At the r2SCAN level, a statistically disordered mixed crystal of Mo₀.₇₆₇W₀.₂₃₃C (#187) shows a mixing energy of 0.7 meV/atom, an enthalpic interaction parameter of 0.008 eV per shared site, a ρ of 10.3 g/cm3 and a volume in excess of the Vegard's law prediction of 0.0 %. According to r2SCAN, a statistically disordered mixed crystal of LiTa₀.₂₅Nb₀.₇₅O₃ (#161) has a mixing energy of 0.8 meV/atom, an enthalpic interaction parameter of 0.022 eV per shared site, a ρ of 5.34 g/cm3 and a volume in excess of the Vegard's law prediction of 0.0 %. According to r2SCAN, a statistically disordered mixed crystal of Bi₀.₂₅Lu₀.₇₅VO₄ (#88) has a mixing energy of 5.2 meV/atom, an enthalpic interaction parameter of 0.167 eV per shared site, a ρ of 7.09 g/cm3 and a volume in excess of the Vegard's law prediction of 0.0 %. At the r2SCAN level, a statistically disordered mixed crystal of Hf₀.₅Sc₀.₅Ru (#221) shows a mixing energy of -48.7 meV/atom, an enthalpic interaction parameter of -0.390 eV per shared site, a ρ of 10.68 g/cm3 and a volume in excess of the Vegard's law prediction of -0.2 %. According to r²SCAN+U, a statistically disordered mixed crystal of Sr₂V₀.₄₆₇Co₀.₅₃₃O₄ (#139) (remark: One of its two starts of the spins gave no result, and may have been far lower, so its energies are only upper limits) has a mixing energy of -61.9 meV/atom, an enthalpic interaction parameter of -1.740 eV per shared site, a net spin moment ms of 0.30 μB/atom, a ρ of 5.23 g/cm3 and a volume in excess of the Vegard's law prediction of 0.8 %. At the r2SCAN level, a statistically disordered mixed crystal of CuGa₀.₂₆₇Sc₀.₇₃₃O₂ (#166) shows a mixing energy of 21.5 meV/atom, an enthalpic interaction parameter of 0.439 eV per shared site, a ρ of 4.99 g/cm3 and a volume in excess of the Vegard's law prediction of 0.1 %. At the r2SCAN level, a random alloy of Ti0.476Zr1.524Cu (I4/mmm) shows a mixing energy of 23.2 meV/atom, an enthalpic interaction parameter of 0.192 eV per shared site, a ρ of 6.80 g/cm3 and a volume in excess of the Vegard's law prediction of 0.3 %. According to r²SCAN+rVV10, a statistically disordered mixed crystal of Sb₂.₅₇₁Bi₁.₄₂₉GeTe₇ (#164) has a mixing energy of 0.7 meV/atom, an enthalpic interaction parameter of 0.009 eV per shared site, a ρ of 6.74 g/cm3 and a volume in excess of the Vegard's law prediction of 0.3 %. At the r²SCAN+rVV10 level, a statistically disordered mixed crystal of Y₀.₂₆₇Sn₀.₇₃₃Te (#225) (remark: The cell didn't keep the structure that is given, since its atoms moved up to 1.8 Å from their sites and it was strained by 9%, so its values are those of a distorted form) shows a mixing energy of -4.7 meV/atom, an enthalpic interaction parameter of -0.048 eV per shared site, a ρ of 5.92 g/cm3 and a volume in excess of the Vegard's law prediction of 9.6 %. According to r2SCAN, a random alloy of LaLu0.375Sc0.625O3 (Pnma) has a mixing energy of 7.3 meV/atom, an enthalpic interaction parameter of 0.156 eV per shared site, a ρ of 6.74 g/cm3 and a volume in excess of the Vegard's law prediction of 0.1 %. At the r²SCAN+rVV10 level, a statistically disordered mixed crystal of MoTe₁.₂₆₇Se₀.₇₃₃ (#194) shows a mixing energy of 14.1 meV/atom, an enthalpic interaction parameter of 0.091 eV per shared site, a ρ of 7.26 g/cm3 and a volume in excess of the Vegard's law prediction of 1.2 %. At the r2SCAN level, a statistically disordered mixed crystal of Hf₀.₅Ti₀.₅ (#194) shows a mixing energy of 38.2 meV/atom, an enthalpic interaction parameter of 0.153 eV per shared site, a ρ of 9.46 g/cm3 and a volume in excess of the Vegard's law prediction of 0.7 %.